First-principles data

Calculations on Sr3PdAu3 [C2/m, No. 12] with DFT (r2SCAN) yield an energy above hull (E_hull) of 14 meV per atom, a cohesion energy of 3.59 eV per atom, a N(E_F) of 0.37 per eV per atom, a bare Sommerfeld coefficient of 6.16 mJ/(mol K²), a ρ of 8.28 g/cm³ and a formation enthalpy with spin-orbit coupling of -0.764 eV per atom.
Calculations on GeP2Se6 [R3, No. 146] with r2SCAN+rVV10 yield a vibrational entropy at 50 K of 46.8 J/(mol K), a vibrational entropy at 100 K of 122.4 J/(mol K), a vibrational entropy at 200 K of 236.7 J/(mol K), a vibrational entropy at 298 K of 315.0 J/(mol K), a vibrational entropy at 600 K of 464.4 J/(mol K) and a vibrational entropy at 1000 K of 576.9 J/(mol K).
Calculations on Hf2N2S [Immm, No. 71] with DFT (r2SCAN) yield a C_V at 50 K of 22.5 J/(mol K), a C_V at 100 K of 49.0 J/(mol K), a C_V at 200 K of 80.5 J/(mol K), a C_V at 298 K of 98.0 J/(mol K), a C_V at 600 K of 116.0 J/(mol K) and a C_V at 1000 K of 121.5 J/(mol K).
With r2SCAN+rVV10, we obtain for K2CeSnTe4 [P2/m, No. 10] an energy above hull (E_hull) of 50 meV per atom, a cohesion energy of 3.59 eV per atom, a N(E_F) of 1.12 per eV per atom, a bare Sommerfeld coefficient of 21.12 mJ/(mol K²), a ρ of 4.85 g/cm³ and a formation enthalpy with spin-orbit coupling of -1.125 eV per atom.
Calculations on amorphous B13.9Si12Y11.7O62.4 with r2SCAN+rVV10 (remark: a learned potential made the glass) yield a vibrational entropy S_vib at room temperature of 1.86 k_B per atom and an E_ZPE of 100 meV per atom.
Calculations on CaZr(BO3)2 [R-3, No. 148] with DFT (r2SCAN) yield a vibrational entropy at 50 K of 7 J/(mol K), a vibrational entropy at 100 K of 34 J/(mol K), a vibrational entropy at 200 K of 99 J/(mol K), a vibrational entropy at 298 K of 156 J/(mol K), a vibrational entropy at 600 K of 287 J/(mol K) and a vibrational entropy at 1000 K of 402 J/(mol K).
Calculations on ilmenite-type NiMnO3 with r2SCAN+U yield a volume V at room temperature of 9.58 Å³/atom, a ρ(300 K) of 5.60 g/cm³, a B_static of 205 GPa, a K(T = 0 K) of 198 GPa, a K(T = 300 K) of 196 GPa and a C_p(300 K) of 91.0 J/(mol K).
With DFT (r2SCAN), we obtain for MgZnSi2As4 [I-4, No. 82] a C_V at 50 K of 47.2 J/(mol K), a C_V at 100 K of 101.6 J/(mol K), a C_V at 200 K of 157.6 J/(mol K), a C_V at 298 K of 177.6 J/(mol K), a C_V at 600 K of 193.6 J/(mol K) and a C_V at 1000 K of 197.6 J/(mol K).
With DFT (r2SCAN), we obtain for Y8PtAs3Se4 [R-3m, No. 166] an energy above hull (E_hull) of 31 meV per atom, a cohesion energy of 5.47 eV per atom, a N(E_F) of 0.51 per eV per atom, a bare Sommerfeld coefficient of 19.4 mJ/(mol K²), a ρ of 6.14 g/cm³ and a formation enthalpy with spin-orbit coupling of -1.885 eV per atom.
With r2SCAN+rVV10, we obtain for K2SrCeSe4 [P2/m, No. 10] a vibrational entropy at 50 K of 43.2 J/(mol K), a vibrational entropy at 100 K of 128.8 J/(mol K), a vibrational entropy at 200 K of 248.8 J/(mol K), a vibrational entropy at 298 K of 324.8 J/(mol K), a vibrational entropy at 600 K of 462.4 J/(mol K) and a vibrational entropy at 1000 K of 564.0 J/(mol K).
With DFT (r2SCAN), we obtain for MoCr2PtN [P4/mmm, No. 123] an energy above hull (E_hull) of 117 meV per atom, a cohesion energy of 5.03 eV per atom, a N(E_F) of 0.60 per eV per atom, a bare Sommerfeld coefficient of 7.05 mJ/(mol K²), a ρ of 10.75 g/cm³ and a formation enthalpy with spin-orbit coupling of -0.417 eV per atom.
Calculations on Fe5BGe2 [I4/mcm, No. 140] (ε_biax = +2% in the (100) plane) with PBEsol+DMFT yield a γ_el of 86.00 mJ/(mol K²).
Calculations on Sc8As3PSe3 [R-3m] with DFT (r2SCAN) yield an energy above hull (E_hull) of 49 meV per atom, a cohesion energy of 5.06 eV per atom, a N(E_F) of 0.48 per eV per atom, a bare Sommerfeld coefficient of 17.1 mJ/(mol K²) and a ρ of 4.44 g/cm³.
With DFT (r2SCAN), we obtain for PrAgPb [P63mc, No. 186] (remark: 4f levels left out) an energy above hull (E_hull) of 0.0 meV per atom, a N(E_F) of 0.13 per eV per atom, a bare Sommerfeld coefficient of 0.93 mJ/(mol K²), a ρ of 9.44 g/cm³ and a formation enthalpy with spin-orbit coupling of -0.581 eV per atom.
With r2SCAN+U, we obtain for SrCo3(PO4)3 [Imma, No. 74] a vibrational entropy at 50 K of 15 J/(mol K), a vibrational entropy at 100 K of 72 J/(mol K), a vibrational entropy at 200 K of 201 J/(mol K), a vibrational entropy at 298 K of 315 J/(mol K), a vibrational entropy at 600 K of 576 J/(mol K) and a vibrational entropy at 1000 K of 798 J/(mol K).
Calculations on amorphous Al29.1Ba13.7O57.3 with r2SCAN+rVV10 (remark: a learned potential made the glass) yield a vibrational entropy S_vib at room temperature of 2.33 k_B per atom and an E_ZPE of 77.1 meV per atom.
With r2SCAN+rVV10, we obtain for amorphous Si5Se63Te32 (remark: a learned potential made the glass) a vibrational entropy S_vib at room temperature of 5.51 k_B per atom and an E_ZPE of 23.2 meV per atom.
With PBEsol+DMFT, we obtain for the (110) surface of NbNi2Al [P4/mmm] (13.7 Å film) a γ_el of 6.812 mJ/(mol K²).
With DFT (r2SCAN), we obtain for Mo3PtGaN [P213] an energy above hull (E_hull) of 0.0 meV per atom, a cohesion energy of 5.46 eV per atom, a N(E_F) of 0.57 per eV per atom, a bare Sommerfeld coefficient of 8.10 mJ/(mol K²), a ρ of 11.79 g/cm³ and a formation enthalpy with spin-orbit coupling of -0.425 eV per atom.
With r2SCAN+rVV10, we obtain for Cs3ZnBr5 [I4/mcm, No. 140] a vibrational entropy at 50 K of 123.3 J/(mol K), a vibrational entropy at 100 K of 244.8 J/(mol K), a vibrational entropy at 200 K of 387.9 J/(mol K), a vibrational entropy at 298 K of 475.2 J/(mol K), a vibrational entropy at 600 K of 630.0 J/(mol K) and a vibrational entropy at 1000 K of 744.3 J/(mol K).
With PBEsol+DMFT, we obtain for HfNbNiSi3 [Amm2] a γ_el of 7.926 mJ/(mol K²).
With DFT (r2SCAN), we obtain for TiPtPd2 [P4/mmm, No. 123] a lowest zone-center optical phonon frequency (negative if imaginary) of 119.5 cm^-1, a mean linear expansion coefficient α at room temperature of 10.09 ×10⁻⁶ K⁻¹, a heat-capacity-weighted average of the mode Grüneisen parameters at room temperature of 2.488, a Cp (300 K) of 98.00 J/(mol K) and a standard entropy at 298.15 K of 139.04 J/(mol K).
Calculations on Mn10CuGe5 [I422] with DFT (r2SCAN) yield an energy above hull (E_hull) of 21 meV per atom, a cohesion energy of 3.63 eV per atom, a N(E_F) of 0.33 per eV per atom, a bare Sommerfeld coefficient of 12.6 mJ/(mol K²) and a ρ of 7.05 g/cm³.
With DFT (r2SCAN), we obtain for ZrCuSiAs [P4/nmm, No. 129] an energy above hull (E_hull) of 14 meV per atom, a cohesion energy of 4.96 eV per atom, a N(E_F) of 0.15 per eV per atom, a bare Sommerfeld coefficient of 1.40 mJ/(mol K²) and a ρ of 6.62 g/cm³.
With DFT (r2SCAN), we obtain for NiAl3 alloyed with Pt at 4 of 8 Ni positions a relative formation volume ΔV_f/V_elements of 1.15 %, an energy of formation ΔE_f of -0.5497 eV/atom and a ΔE vs. competing phases of 0.0237 eV/atom.
Calculations on B2 RuAl (applied [001]–[110] shear of +3%) with PBEsol+DMFT yield a γ_el of 4.664 mJ/(mol K²).
Calculations on VCoGe (0 1 0) [Pnma, No. 62] (3.6 Å thin film) with PBEsol+DMFT yield a γ_el of 12.576 mJ/(mol K²).
With PBEsol+DMFT, we obtain for Co5BSi2 [I4/mcm, No. 140] a γ_el of 47.712 mJ/(mol K²).
Calculations on Ba3SrTe4 [Cmmm, No. 65] with r2SCAN+rVV10 yield a C_V at 50 K of 123.2 J/(mol K), a C_V at 100 K of 175.2 J/(mol K), a C_V at 200 K of 192.8 J/(mol K), a C_V at 298 K of 196.8 J/(mol K), a C_V at 600 K of 198.4 J/(mol K) and a C_V at 1000 K of 199.2 J/(mol K).
With PBEsol+DMFT, we obtain for V3SiGe5 [C2] a γ_el of 22.986 mJ/(mol K²).
With r2SCAN+rVV10, we obtain for Tl3U3PuTe8 [R-3m, No. 166] an energy above hull (E_hull) of 17 meV per atom, a cohesion energy of 4.17 eV per atom, a N(E_F) of 0.28 per eV per atom, a bare Sommerfeld coefficient of 9.8 mJ/(mol K²), a ρ of 7.72 g/cm³ and a formation enthalpy with spin-orbit coupling of -0.872 eV per atom.
With DFT (r2SCAN), we obtain for Y2Pd4Pt2B [P4/mmm, No. 123] an energy above hull (E_hull) of 56 meV per atom, a cohesion energy of 5.59 eV per atom, a N(E_F) of 0.32 per eV per atom, a bare Sommerfeld coefficient of 6.75 mJ/(mol K²), a ρ of 11.34 g/cm³ and a formation enthalpy with spin-orbit coupling of -0.880 eV per atom.